We ran DFT-HSE06 on AuRb2H5 (I4mm) (under biaxial strain of +3.6% in the (001) plane, other dimensions fixed) and found that its average nearest-neighbor distance is 2.043 angstrom, its shortest Rb–X distance (X in the first shell) is 3.116 angstrom and its distance from rubidium to the furthest atom in its first coordination sphere is 3.249 angstrom.

When Ga2MnMg6(10-10) surface (P-62m) (20.8 Å slab) is calculated with DFT-r2SCAN (remark: not the ground state), the average nearest-neighbor distance is 2.883 angstrom, the extent of the slab's atomic coordinates along the surface normal is 19.08 angstrom and the shortest nearest-neighbor distance is 2.828 angstrom.

When ZnPb4S5 (I4) (at the lattice parameters of Pb4CdS5) is calculated with DFT-HSE06, the average nearest-neighbor distance is 2.631 angstrom and the average Zn-site bond length (5 nearest neighbors) is 2.558 angstrom.

We ran DFT-HSE06 on ZnCd2SeTe2 (I-4m2) (under +2.4% shear between [001] and [100]) and found that its average nearest-neighbor distance is 2.672 angstrom, its shortest Te–X distance (X in the first shell) is 2.664 angstrom and its distance from tellurium to the furthest atom in its first coordination sphere is 2.825 angstrom.

We ran DFT-PBEsol on a (11-20) film of MnCuGa (about 8 Å thick, with Li for the outermost Cu) and found that its average nearest-neighbor distance is 2.480 angstrom, its geometric thickness (center to center of the outermost atoms) is 7.122 angstrom and its distance from a substituent to the closest unsubstituted atom of the slab is 2.541 angstrom.

When the (010) surface of PdSnS (Pca21) (18.3 Å film) is calculated with DFT-PBEsol, the average nearest-neighbor distance is 2.449 angstrom, the extent of the slab's atomic coordinates along the surface normal is 16.13 angstrom and the shortest nearest-neighbor distance is 2.334 angstrom.

When BiSc8SbTe6 (Fmm2) ([010] axis strained by +2%, remaining dimensions unchanged) is calculated with DFT-r2SCAN, the average nearest-neighbor distance is 2.960 angstrom, the shortest Bi–X distance (X in the first shell) is 2.988 angstrom and the distance from bismuth to the furthest atom in its first coordination sphere is 2.995 angstrom.

We ran DFT-PBEsol on the (010) surface of BaIn4Sb2 (C2/m) (5.1 Å film) and found that its average nearest-neighbor distance is 3.044 angstrom, its extent of the slab's atomic coordinates along the surface normal is 3.416 angstrom and its shortest nearest-neighbor distance is 2.941 angstrom.

When RuPdSrGe2(100) surface (I-4m2) (4.2 Å slab) is calculated with DFT-r2SCAN, the average nearest-neighbor distance is 2.548 angstrom, the extent of the slab's atomic coordinates along the surface normal is 2.876 angstrom and the shortest nearest-neighbor distance is 2.387 angstrom.

We ran DFT-r2SCAN on V2O5 (I4/mmm) (at the lattice parameters of Nb2O5) and found that its average nearest-neighbor distance is 1.756 angstrom and its mean radius of the first coordination shell around the vanadium site is 1.986 angstrom.

When PdZrF6 (I4/m) (on the lattice of CuZrF6) is calculated with DFT-r2SCAN, the average nearest-neighbor distance is 2.002 angstrom and the average Pd-site bond length (6 nearest neighbors) is 2.109 angstrom.

We ran DFT-r2SCAN on Pt2IrW3 (P4/mmm) (at the lattice parameters of Nb3IrPt2) and found that its average nearest-neighbor distance is 2.805 angstrom and its average W-site bond length (12 nearest neighbors) is 2.833 angstrom.

When VCsO3(010) surface (Pbcm) (12.1 Å slab) is calculated with DFT-r2SCAN, the average nearest-neighbor distance is 1.974 angstrom, the extent of the slab's atomic coordinates along the surface normal is 11.01 angstrom and the shortest nearest-neighbor distance is 1.635 angstrom.

When L12 Rh3V ([111] axis strained by +1.5%, remaining dimensions unchanged) is calculated with DFT-r2SCAN, the average nearest-neighbor distance is 2.668 angstrom, the shortest Rh–X distance (X in the first shell) is 2.668 angstrom and the distance from rhodium to the furthest atom in its first coordination sphere is 2.695 angstrom.

We ran DFT-PBEsol on NiFe3Mn(110) surface (I4mm) (5.9 Å slab) (remark: doubtful) and found that its average nearest-neighbor distance is 2.362 angstrom, its extent of the slab's atomic coordinates along the surface normal is 4.141 angstrom and its shortest nearest-neighbor distance is 2.304 angstrom.

When Zr3TiNb2Ge4 (Amm2) (+4.5% shear strain between [001] and [010]) is calculated with DFT-r2SCAN, the average nearest-neighbor distance is 2.629 angstrom, the shortest Zr–X distance (X in the first shell) is 2.708 angstrom and the distance from zirconium to the furthest atom in its first coordination sphere is 2.878 angstrom.

When BaGeAs2(110) surface (I-42d) (15.8 Å slab) is calculated with DFT-HSE06, the average nearest-neighbor distance is 2.613 angstrom, the extent of the slab's atomic coordinates along the surface normal is 14.46 angstrom and the shortest nearest-neighbor distance is 2.276 angstrom.

We ran DFT-r2SCAN on GaRu2Sc (Fm-3m) (at the lattice parameters of ScCu2Ga) and found that its average nearest-neighbor distance is 2.655 angstrom and its average Ru-site bond length (8 nearest neighbors) is 2.655 angstrom.

We ran DFT-r2SCAN on SnCdTe2 (P4/mmm) (at the lattice parameters of PbSnTe2) and found that its average nearest-neighbor distance is 3.228 angstrom and its average Cd-site bond length (6 nearest neighbors) is 3.228 angstrom.

When Ca2RuIrGaSi (Pmm2) (+2.25% shear strain between [010] and [100]) is calculated with DFT-r2SCAN, the average nearest-neighbor distance is 2.621 angstrom, the shortest Ca–X distance (X in the first shell) is 2.986 angstrom and the distance from calcium to the furthest atom in its first coordination sphere is 3.538 angstrom.

We ran DFT-r2SCAN on Y2PTe(11-20) surface (R-3m) (6.1 Å slab) and found that its average nearest-neighbor distance is 2.840 angstrom, its extent of the slab's atomic coordinates along the surface normal is 4.572 angstrom and its shortest nearest-neighbor distance is 2.702 angstrom.

We ran DFT-r2SCAN on TlRbSe (R3m) (at the lattice parameters of RbTlS) and found that its average nearest-neighbor distance is 3.039 angstrom and its average Se-site bond length (6 nearest neighbors) is 3.101 angstrom.

We ran DFT-r2SCAN on InRh6Ir (P4/mmm) ([001] axis strained by +3%, remaining dimensions unchanged) and found that its average nearest-neighbor distance is 2.705 angstrom, its shortest Ir–X distance (X in the first shell) is 2.697 angstrom and its distance from iridium to the furthest atom in its first coordination sphere is 2.728 angstrom.

We ran DFT-r2SCAN on the (0001) surface of Cu3Si (P63/mmc) (4.1 Å film) and found that its average nearest-neighbor distance is 2.493 angstrom, its extent of the slab's atomic coordinates along the surface normal is 2.093 angstrom and its shortest nearest-neighbor distance is 2.493 angstrom.